DFT results

* CsCuO (space group P$\bar{3}$m1): r2SCAN+U conventional cell volume (Z = 6) 443.3 Å³
* Li2TaNbO6 (space group R3): PW91 unit-cell volume (hexagonal axes) 328.5 Å³, number of formula units Z 3, volume per atom 10.95 Å³
* Mg$_{3}$ZnO$_{4}$ (space group Pm$\bar{3}$m): PBEsol cell volume V 75.62 Å³, number of formula units Z 1, volume per atom 9.452 Å³
* HfAl$_{2}$ (space group I4$_{1}$/amd): r²SCAN volume of the unit cell 418.6 Å³, number of atoms in the cell 24
* Fe$_{2}$GeSi (space group P4/mmm): r²SCAN volume of the unit cell (4 atoms) 43.64 Å³
* CaScAlSi$_{2}$ (space group Pnma): r²SCAN conventional cell volume 384.8 Å³, number of formula units Z 4
* MgHfCuZn (space group F-43m): SevenNet-l3i5 (machine-learned potential) cell volume V 266.7 Å³, number of formula units Z 4, volume per atom 16.67 Å³
* CoFeB (space group Ima2): MACE-MPA-0 (machine-learned potential) cell volume V (12 atoms) 105.5 Å³
* CdPbSnS$_{3}$ (space group Pmn2$_{1}$): r²SCAN unit cell volume 290.7 Å³, number of atoms in the cell 12
* Cu$_{2}$MoO$_{4}$ (space group C2/c): PET-OMat-S+D3(BJ) (machine-learned potential) volume of the unit cell (Z = 4) 388.4 Å³
* NpSbTe (space group P4/nmm): PET-OMat-S (machine-learned potential) unit-cell volume (6 atoms) 170.3 Å³, volume per atom 28.38 Å³
* LaIrSb (space group P$\bar{6}$2m): MACE-MPA-0 (machine-learned potential) volume of the unit cell 210.8 Å³, number of atoms in the cell 9